DFT results

Ti₂NbN₃ (I4/mmm, tetragonal)
functional: SOGGA
cell volume V: 116.1 Å³
number of atoms in the cell: 12

monoclinic TiO (C2/m)
functional: r²SCAN+U
cell volume V: 222.4 Å³
number of formula units Z: 10

SrLaZnTaO₆ (P2₁, monoclinic)
functional: HSE06
cell volume V: 257.0 Å³
number of formula units Z: 2

HfSe (P6₃/mmc, hexagonal)
functional: SevenNet-l3i5 (machine-learned potential)
cell volume V (Z = 2): 77.35 Å³
volume per atom: 19.34 Å³

TiMoN₂ (P6̄m2, hexagonal)
functional: PET-OMAD-S (machine-learned potential)
cell volume V (Z = 1): 38.40 Å³

ordered Hf₀.₅Ti₀.₅Pd₂ (P4/mmm, tetragonal)
functional: PET-OMat-S (machine-learned potential)
cell volume V (6 atoms): 98.18 Å³
volume per atom: 16.36 Å³

ordered Ta₀.₅Nb₀.₅HfSi₂ (Pmmm, orthorhombic)
functional: PBEsol
cell volume V: 129.1 Å³
number of atoms in the cell: 8

LaNiSiN (P4/nmm, tetragonal)
functional: r²SCAN+rVV10
cell volume V: 120.9 Å³
number of atoms in the cell: 8
volume per atom: 15.11 Å³

C₄H₅N₃O₅ (P1̄, triclinic)
functional: SevenNet-0+D3(BJ) (machine-learned potential)
cell volume V (34 atoms): 343.0 Å³

CsRbIBr (Imm2, orthorhombic)
functional: PBEsol
cell volume V: 757.3 Å³
number of formula units Z: 4

In₄GaAlSb₆ (P3m1, trigonal)
functional: r2SCAN
cell volume V (12 atoms): 398.2 Å³

ErAuSn (P6₃mc, hexagonal)
functional: r2SCAN
cell volume V (Z = 2): 138.1 Å³

TiCo5 (P-62m)
functional: EAM (force field)
cell volume V: 72.57 Å³
number of atoms in the cell: 6
volume per atom: 12.10 Å³

Sc₄Ru₃Al (P4/mmm, tetragonal)
functional: r2SCAN
cell volume V (8 atoms): 136.1 Å³
volume per atom: 17.01 Å³

CoCu2Al4 (Cm)
functional: EAM (force field)
cell volume V: 204.2 Å³
number of formula units Z: 2

Ag₂HfF₆ (P3̄m1, trigonal)
functional: PBE
cell volume V: 145.4 Å³
number of atoms in the cell: 9

Au₃Li (Pm3̄m, cubic)
functional: PBEsol
cell volume V (Z = 1): 63.31 Å³

NaPbMnH6 (F-43m)
functional: PBEsol
cell volume V: 367.8 Å³
number of atoms in the cell: 36

WRu₂ (C2/m, monoclinic)
functional: r2SCAN
cell volume V: 172.1 Å³
number of formula units Z: 4

KSbBr6 (P42/m)
functional: r²SCAN+rVV10
cell volume V: 554.4 Å³
number of atoms in the cell: 16

In₄Ga₂SbP₅ (C2, monoclinic)
functional: PBEsol
cell volume V: 1193 Å³
number of formula units Z: 4

Mg₄HgSe₅ (I4/mmm, tetragonal)
functional: PBEsol
cell volume V: 419.4 Å³
number of formula units Z: 2

ordered GaAs₀.₇₅P₀.₂₅ (P4̄3m, cubic)
functional: GFN1-xTB (tight binding)
cell volume V (8 atoms): 188.9 Å³
volume per atom: 23.61 Å³

NaTaO2 (P63/mmc)
functional: PBEsol
cell volume V (Z = 2): 86.29 Å³